Simulation summary

Q: What does HSE06 + spin-orbit coupling give for the Ge–In$_{0.25}$Al$_{0.75}$As$_{0.25}$P$_{0.75}$ heterointerface, pseudomorphic on Ge(110)?
A: The hole barrier from the first layer into the second is 1.357 eV, the theoretical first layer's gap is 0.716 eV and the theoretical second layer's gap is 2.055 eV.

Task: estimate the HSE06 + spin-orbit coupling result for ZnO/Mg0.0625Cd0.25Zn0.6875O on ZnO(0001) (remark: this method failed a lab check: barrier for holes).
Answer: hole barrier from the first layer into the second -0.043 eV

Task: estimate the a dielectric-dependent hybrid + spin-orbit coupling result for the KTaO$_3$–AgTa$_{0.25}$Sb$_{0.75}$O$_3$ heterointerface, pseudomorphic on SrTiO$_3$(001).
Answer: hole barrier from the first layer into the second -0.681 eV, theoretical first layer's gap 3.854 eV and theoretical second layer's gap 2.277 eV

Q: What does a dielectric-dependent hybrid + spin-orbit coupling give for the YScO$_3$–Sr$_{0.5}$Pb$_{0.5}$SnO$_3$ heterointerface, pseudomorphic on NdScO$_3$(001)?
A: The hole barrier from the first layer into the second is -0.439 eV, the theoretical first layer's gap is 6.420 eV and the theoretical second layer's gap is 3.345 eV.

Q: What does a dielectric-dependent hybrid + spin-orbit coupling give for the LaScO$_3$–AgTa$_{0.5}$Nb$_{0.5}$O$_3$ heterointerface, pseudomorphic on PbTiO$_3$(001)?
A: The hole barrier from the first layer into the second is -0.635 eV, the theoretical first layer's gap is 6.212 eV and the theoretical second layer's gap is 2.760 eV.

Q: What does a dielectric-dependent hybrid + spin-orbit coupling give for the BaSnO$_3$–PbHfO$_3$ heterointerface, pseudomorphic on BaHf$_{0.5}$Ti$_{0.5}$O$_3$(001)?
A: The hole barrier from the first layer into the second is -1.24 eV, the theoretical first layer's gap is 3.26 eV and the theoretical second layer's gap is 3.58 eV.

Q: What does a dielectric-dependent hybrid + spin-orbit coupling give for the Ba$_{0.5}$Pb$_{0.5}$Zr$_{0.5}$Ge$_{0.5}$O$_3$–La$_{0.5}$Y$_{0.5}$InO$_3$ heterointerface, pseudomorphic on La$_{0.5}$Y$_{0.5}$InO$_3$(001)?
A: The hole barrier from the first layer into the second is 0.166 eV, the theoretical first layer's gap is 4.511 eV and the theoretical second layer's gap is 4.759 eV.